Simulation summary

compound & symmetry & system & functional & remark & unpaired electrons outside 4f shells (charge +1) & unpaired electrons outside 4f shells (charge 0) \\
\hline
Ca2VO4Cl & Pbcm & Pm on Ca's site, site 4c at 0.12 0.25 0 & r2SCAN with HSE06 band edges & further charges may be stable & 0.00 & 1 \\